Calculated properties

We ran hybrid DFT (HSE06) on monoclinic AgAuO4Sr2 (C2/m) and found that its calculated smallest direct gap is 3.086 eV, its hole eff. mass (directional harmonic avg.) is 0.846 mₑ, its Voigt–Reuss–Hill shear modulus is 35.43 GPa, its isotropic Young's modulus in the Voigt–Reuss–Hill (VRH) scheme is 93.85 GPa, its Poisson's ratio (Hill) is 0.325 and its longitudinal acoustic velocity (polycrystalline average) is 4.350 km/s. We ran DFT (LDA) on a (11-20) slab of hexagonal AsCaPt (P-6m2) (6.3 Å thick layer) and found that its work function φ is 4.33 eV. We ran DFT (r2SCAN) on trigonal Mn3Se6Si2 (P-31c) and found that its zz component of the Si electric-field-gradient tensor in its principal axis system is -3.50 ×10²¹ V/m², its asymmetry parameter of the electric field gradient at Si is 0.00, its zz component of the Se electric-field-gradient tensor in its principal axis system is 23.2 ×10²¹ V/m² and its asymmetry parameter of the electric field gradient at Se is 0.36. When a (11-20) slab of rhombohedral niobium gallium carbide (Nb2GaC) (R-3m) (9.4 Å thick layer) is calculated with DFT (r2SCAN), the work function φ is 3.58 eV. When a film of KF(100) on PbTi3O7(100) is calculated with r²SCAN+rVV10, the work of separation per unit area is 0.764 J/m², the minimum interfacial distance is 2.01 Å and the interfacial dipole is -1.39 eV. When monolayer ZrS2 on Au(110) is calculated with r²SCAN+rVV10 with HSE06 band edges (remark: this method failed a lab check: a barrier's change between two contacts, against spectra), the n-type Schottky barrier height is 0.327 eV and the p-type Schottky barrier height is 1.66 eV. When monoclinic Cd2Mg2SeTe3 (C2) is calculated with a fit to the RPA's screening (on r²SCAN's bands), the screening parameter μ is 1.12 Å⁻¹. When iron on the zinc site (Fe_Zn) in monoclinic HgTe3Zn2 (Cc) (4a site, fractional coordinates 0.0, 0.42, 0.0, growth limit where the defect forms most readily) is calculated with r²SCAN+rVV10 with HSE06 band edges (remark: further charges may be stable), the defect formation enthalpy with the Fermi energy at midgap is 0.40 eV.